First-principles data

When electrons in La2ScInO6 (P21/c) is calculated with r2SCAN+SOC, the S at carrier concentration 1e+18 cm⁻³ and T = 300 K is -620 uV/K, the S at carrier concentration 1e+19 cm⁻³ and T = 300 K is -424 uV/K, the S at carrier concentration 1e+20 cm⁻³ and T = 300 K is -242 uV/K and the S at carrier concentration 1e+21 cm⁻³ and T = 300 K is -113 uV/K. We ran r2SCAN+SOC on CB electrons in Ba2Sn3O8 (C2/m, No. 12) and found that its S at carrier concentration 1e+18 cm⁻³ and T = 300 K is -371 uV/K, its S at carrier concentration 1e+19 cm⁻³ and T = 300 K is -184 uV/K and its S at carrier concentration 1e+20 cm⁻³ and T = 300 K is -54 uV/K. We ran HSE06+SOC on holes in LiBeN (P21/c, No. 14) and found that its S at carrier concentration 1e+18 cm⁻³ and T = 300 K is 661 uV/K, its S at carrier concentration 1e+19 cm⁻³ and T = 300 K is 463 uV/K, its S at carrier concentration 1e+20 cm⁻³ and T = 300 K is 265 uV/K and its S at carrier concentration 1e+21 cm⁻³ and T = 300 K is 85 uV/K. When CB electrons in calcium borohydride borate (Cmc21, No. 36) is calculated with r2SCAN+SOC, the S at carrier concentration 1e+18 cm⁻³ and T = 300 K is -486 uV/K, the S at carrier concentration 1e+19 cm⁻³ and T = 300 K is -290 uV/K and the S at carrier concentration 1e+20 cm⁻³ and T = 300 K is -121 uV/K. We ran HSE06+SOC on holes in Ag2CdSiO4 (I-4) and found that its S at carrier concentration 1e+18 cm⁻³ and T = 300 K is 518 uV/K, its S at carrier concentration 1e+19 cm⁻³ and T = 300 K is 322 uV/K, its S at carrier concentration 1e+20 cm⁻³ and T = 300 K is 143 uV/K and its S at carrier concentration 1e+21 cm⁻³ and T = 300 K is 37 uV/K. When holes in HoOCl (P4/nmm) is calculated with HSE, the S at carrier concentration 1e+18 cm⁻³ and T = 300 K is 660 uV/K, the S at carrier concentration 1e+19 cm⁻³ and T = 300 K is 462 uV/K, the S at carrier concentration 1e+20 cm⁻³ and T = 300 K is 272 uV/K and the S at carrier concentration 1e+21 cm⁻³ and T = 300 K is 132 uV/K. We ran r2SCAN+SOC on CB electrons in AgGa5Te8 (C2, No. 5) (remark: The undoped crystal's own electrons and holes change the coefficient by 10 μV/K or more up to 10¹⁹ per cm³ at 600 K and up to 10¹⁹ at 900 K, and the second set's often at heavier doping and lower temperature too. Those values hang on the gap, and on giving electrons and holes the same relaxation time. r2SCAN usually makes a gap too narrow. HSE06 gives these bands a gap of 0.56 eV) and found that its S at carrier concentration 1e+18 cm⁻³ and T = 300 K is -262 uV/K, its S at carrier concentration 1e+19 cm⁻³ and T = 300 K is -120 uV/K and its S at carrier concentration 1e+20 cm⁻³ and T = 300 K is -53 uV/K. We ran r2SCAN+SOC on electrons in Bi5CuS8 (C2) (remark: The undoped crystal's own electrons and holes change the coefficient by 10 μV/K or more up to 10¹⁹ per cm³ at 300 K, up to 10²⁰ at 600 K and up to 10²⁰ at 900 K, and the second set's often at heavier doping and lower temperature too. Those values hang on the overlap, and on giving electrons and holes the same relaxation time. r2SCAN can close a real gap. HSE06 gives these bands a gap of 0.32 eV) and found that its S at carrier concentration 1e+18 cm⁻³ and T = 300 K is -27 uV/K, its S at carrier concentration 1e+19 cm⁻³ and T = 300 K is -53 uV/K and its S at carrier concentration 1e+20 cm⁻³ and T = 300 K is -61 uV/K. When holes in TlAgV2O6 (C2/c, No. 15) is calculated with r2SCAN+SOC (remark: The holes are so heavy that they may hop rather than move in bands, which the calculation assumes), the S at carrier concentration 1e+18 cm⁻³ and T = 300 K is 802 uV/K, the S at carrier concentration 1e+19 cm⁻³ and T = 300 K is 604 uV/K, the S at carrier concentration 1e+20 cm⁻³ and T = 300 K is 406 uV/K and the S at carrier concentration 1e+21 cm⁻³ and T = 300 K is 205 uV/K. We ran HSE06+SOC on holes in CsCl-type CsAu (Pm-3m) and found that its S at carrier concentration 1e+18 cm⁻³ and T = 300 K is 270 uV/K, its S at carrier concentration 1e+19 cm⁻³ and T = 300 K is 106 uV/K and its S at carrier concentration 1e+20 cm⁻³ and T = 300 K is 30 uV/K. When CB electrons in C12H12CdN12 (P-1, No. 2) is calculated with HSE06+SOC, the S at carrier concentration 1e+18 cm⁻³ and T = 300 K is -651 uV/K, the S at carrier concentration 1e+19 cm⁻³ and T = 300 K is -453 uV/K, the S at carrier concentration 1e+20 cm⁻³ and T = 300 K is -258 uV/K and the S at carrier concentration 1e+21 cm⁻³ and T = 300 K is -78 uV/K. We ran r2SCAN+SOC on holes in cubic perovskite cesium lead fluoride and found that its S at carrier concentration 1e+18 cm⁻³ and T = 300 K is 356 uV/K, its S at carrier concentration 1e+19 cm⁻³ and T = 300 K is 171 uV/K and its S at carrier concentration 1e+20 cm⁻³ and T = 300 K is 51 uV/K. We ran HSE06+SOC on CB electrons in luzonite-type In0.75Ga0.25As (P-43m, No. 215) and found that its S at carrier concentration 1e+18 cm⁻³ and T = 300 K is -104 uV/K and its S at carrier concentration 1e+19 cm⁻³ and T = 300 K is -34 uV/K. We ran HSE on CB electrons in half-Heusler TmAuSn and found that its S at carrier concentration 1e+18 cm⁻³ and T = 300 K is -199 uV/K, its S at carrier concentration 1e+19 cm⁻³ and T = 300 K is -311 uV/K, its S at carrier concentration 1e+20 cm⁻³ and T = 300 K is -135 uV/K and its S at carrier concentration 1e+21 cm⁻³ and T = 300 K is -31 uV/K. We ran HSE06+SOC on CB electrons in Ag2CdSiSe4 (I-42m, No. 121) and found that its S at carrier concentration 1e+18 cm⁻³ and T = 300 K is -250 uV/K, its S at carrier concentration 1e+19 cm⁻³ and T = 300 K is -91 uV/K and its S at carrier concentration 1e+20 cm⁻³ and T = 300 K is -25 uV/K. When CB electrons in γ-triphosphorus pentanitride is calculated with r2SCAN+SOC, the S at carrier concentration 1e+18 cm⁻³ and T = 300 K is -601 uV/K, the S at carrier concentration 1e+19 cm⁻³ and T = 300 K is -403 uV/K, the S at carrier concentration 1e+20 cm⁻³ and T = 300 K is -209 uV/K and the S at carrier concentration 1e+21 cm⁻³ and T = 300 K is -52 uV/K. When CB electrons in Sm2O2(CN2) (P-3m1, No. 164) is calculated with r2SCAN+SOC, the S at carrier concentration 1e+18 cm⁻³ and T = 300 K is -536 uV/K, the S at carrier concentration 1e+19 cm⁻³ and T = 300 K is -344 uV/K, the S at carrier concentration 1e+20 cm⁻³ and T = 300 K is -191 uV/K and the S at carrier concentration 1e+21 cm⁻³ and T = 300 K is -73 uV/K. We ran HSE06+SOC on holes in η-Ta2N3 and found that its S at carrier concentration 1e+18 cm⁻³ and T = 300 K is 6 uV/K, its S at carrier concentration 1e+19 cm⁻³ and T = 300 K is 6 uV/K, its S at carrier concentration 1e+20 cm⁻³ and T = 300 K is 6 uV/K and its S at carrier concentration 1e+21 cm⁻³ and T = 300 K is 4 uV/K. When CB electrons in InSbSe (Cm, No. 8) is calculated with r2SCAN+SOC, the S at carrier concentration 1e+18 cm⁻³ and T = 300 K is -333 uV/K, the S at carrier concentration 1e+19 cm⁻³ and T = 300 K is -151 uV/K, the S at carrier concentration 1e+20 cm⁻³ and T = 300 K is -55 uV/K and the S at carrier concentration 1e+21 cm⁻³ and T = 300 K is -46 uV/K. When holes in ThPtSn (F-43m, No. 216) is calculated with r2SCAN+SOC (remark: The undoped crystal's own electrons and holes change the coefficient by 10 μV/K or more up to 10¹⁸ per cm³ at 600 K and up to 10¹⁹ at 900 K, and the second set's often at heavier doping and lower temperature too. Those values hang on the gap, and on giving electrons and holes the same relaxation time. HSE06 gives these bands a gap of 0.95 eV), the S at carrier concentration 1e+18 cm⁻³ and T = 300 K is 571 uV/K, the S at carrier concentration 1e+19 cm⁻³ and T = 300 K is 374 uV/K, the S at carrier concentration 1e+20 cm⁻³ and T = 300 K is 188 uV/K and the S at carrier concentration 1e+21 cm⁻³ and T = 300 K is 59 uV/K. We ran HSE06+SOC on electrons in Ba6PtS5 (C2/m) and found that its S at carrier concentration 1e+18 cm⁻³ and T = 300 K is -686 uV/K, its S at carrier concentration 1e+19 cm⁻³ and T = 300 K is -488 uV/K, its S at carrier concentration 1e+20 cm⁻³ and T = 300 K is -294 uV/K and its S at carrier concentration 1e+21 cm⁻³ and T = 300 K is -111 uV/K. When holes in MoCoB (Pnma, No. 62) is calculated with r2SCAN+SOC (remark: The undoped crystal's own electrons and holes change the coefficient by 10 μV/K or more up to 10²¹ per cm³ at 300 K, up to 10²¹ at 600 K and up to 10²¹ at 900 K, and the second set's often at heavier doping and lower temperature too. Those values hang on the overlap, and on giving electrons and holes the same relaxation time. r2SCAN can close a real gap. HSE06 gives these bands no gap), the S at carrier concentration 1e+18 cm⁻³ and T = 300 K is 7 uV/K, the S at carrier concentration 1e+19 cm⁻³ and T = 300 K is 7 uV/K, the S at carrier concentration 1e+20 cm⁻³ and T = 300 K is 8 uV/K and the S at carrier concentration 1e+21 cm⁻³ and T = 300 K is 19 uV/K. When holes in ZnBeTe2 (Pmn21, No. 31) is calculated with r2SCAN+SOC, the S at carrier concentration 1e+18 cm⁻³ and T = 300 K is 403 uV/K, the S at carrier concentration 1e+19 cm⁻³ and T = 300 K is 223 uV/K, the S at carrier concentration 1e+20 cm⁻³ and T = 300 K is 98 uV/K and the S at carrier concentration 1e+21 cm⁻³ and T = 300 K is 26 uV/K. When holes in C6H3Li2N3O7 (P21) is calculated with r2SCAN+SOC (remark: The holes are so heavy that they may hop rather than move in bands, which the calculation assumes), the S at carrier concentration 1e+18 cm⁻³ and T = 300 K is 747 uV/K, the S at carrier concentration 1e+19 cm⁻³ and T = 300 K is 549 uV/K, the S at carrier concentration 1e+20 cm⁻³ and T = 300 K is 350 uV/K and the S at carrier concentration 1e+21 cm⁻³ and T = 300 K is 150 uV/K. When CB electrons in BaTa2O3(PO4)2 (R-3m, No. 166) is calculated with HSE06+SOC, the S at carrier concentration 1e+18 cm⁻³ and T = 300 K is -510 uV/K, the S at carrier concentration 1e+19 cm⁻³ and T = 300 K is -313 uV/K, the S at carrier concentration 1e+20 cm⁻³ and T = 300 K is -129 uV/K and the S at carrier concentration 1e+21 cm⁻³ and T = 300 K is -81 uV/K. When holes in ZnMo2O7 (P21, No. 4) is calculated with r2SCAN+SOC, the S at carrier concentration 1e+18 cm⁻³ and T = 300 K is 707 uV/K, the S at carrier concentration 1e+19 cm⁻³ and T = 300 K is 509 uV/K, the S at carrier concentration 1e+20 cm⁻³ and T = 300 K is 311 uV/K and the S at carrier concentration 1e+21 cm⁻³ and T = 300 K is 122 uV/K. When CB electrons in MgSnAsP (I212121, No. 24) is calculated with HSE06+SOC, the S at carrier concentration 1e+18 cm⁻³ and T = 300 K is -239 uV/K, the S at carrier concentration 1e+19 cm⁻³ and T = 300 K is -86 uV/K and the S at carrier concentration 1e+20 cm⁻³ and T = 300 K is -54 uV/K. We ran HSE06+SOC on holes in Ag3InGa2Se6 (I-4, No. 82) and found that its S at carrier concentration 1e+18 cm⁻³ and T = 300 K is 438 uV/K, its S at carrier concentration 1e+19 cm⁻³ and T = 300 K is 252 uV/K, its S at carrier concentration 1e+20 cm⁻³ and T = 300 K is 112 uV/K and its S at carrier concentration 1e+21 cm⁻³ and T = 300 K is 46 uV/K. We ran r2SCAN+SOC on holes in rhombohedral boron carbide and found that its S at carrier concentration 1e+18 cm⁻³ and T = 300 K is 659 uV/K, its S at carrier concentration 1e+19 cm⁻³ and T = 300 K is 460 uV/K, its S at carrier concentration 1e+20 cm⁻³ and T = 300 K is 264 uV/K and its S at carrier concentration 1e+21 cm⁻³ and T = 300 K is 83 uV/K. We ran r2SCAN+SOC on holes in Bi3AlO6 (Cmc21, No. 36) and found that its S at carrier concentration 1e+18 cm⁻³ and T = 300 K is 685 uV/K, its S at carrier concentration 1e+19 cm⁻³ and T = 300 K is 487 uV/K, its S at carrier concentration 1e+20 cm⁻³ and T = 300 K is 297 uV/K and its S at carrier concentration 1e+21 cm⁻³ and T = 300 K is 140 uV/K. We ran r2SCAN+SOC on holes in LiBaGe2 (Pnma, No. 62) (remark: The undoped crystal's own electrons and holes change the coefficient by 10 μV/K or more up to 10²¹ per cm³ at 300 K, up to 10²¹ at 600 K and up to 10²¹ at 900 K, and the second set's often at heavier doping and lower temperature too. Those values hang on the overlap, and on giving electrons and holes the same relaxation time. r2SCAN can close a real gap. HSE06 gives these bands no gap) and found that its S at carrier concentration 1e+18 cm⁻³ and T = 300 K is 1 uV/K, its S at carrier concentration 1e+19 cm⁻³ and T = 300 K is 1 uV/K, its S at carrier concentration 1e+20 cm⁻³ and T = 300 K is 1 uV/K and its S at carrier concentration 1e+21 cm⁻³ and T = 300 K is 0 uV/K. We ran r2SCAN+SOC on holes in palladium sulfite (P21/m, No. 11) (remark: The undoped crystal's own electrons and holes change the coefficient by 10 μV/K or more up to 10¹⁹ per cm³ at 900 K, and the second set's often at heavier doping and lower temperature too. Those values hang on the gap, and on giving electrons and holes the same relaxation time. r2SCAN usually makes a gap too narrow. HSE06 gives these bands a gap of 2.38 eV) and found that its S at carrier concentration 1e+18 cm⁻³ and T = 300 K is 630 uV/K, its S at carrier concentration 1e+19 cm⁻³ and T = 300 K is 432 uV/K, its S at carrier concentration 1e+20 cm⁻³ and T = 300 K is 240 uV/K and its S at carrier concentration 1e+21 cm⁻³ and T = 300 K is 87 uV/K.